Computed values

Compound  Symmetry  System  Theory  Maximum power factor per unit relaxation time (PF/τ) at 300 K [×10¹⁰ W/(m K² s)]  Maximum power factor per unit relaxation time (PF/τ) at 600 K [×10¹⁰ W/(m K² s)]  Maximum power factor per unit relaxation time (PF/τ) at 900 K [×10¹⁰ W/(m K² s)]
ordered Mg<sub>0.8</sub>Hg<sub>0.2</sub>S  R3m  n-type conduction  HSE06 + SOC  2.3  5.7  8.6